First-principles data

compound  space group  functional  unit cell volume [Å³]  number of atoms in the cell  volume per atom [Å³]
Pd2Cu2InSn  I4mm, no. 107  vdW-DF2  232.1  12  19.34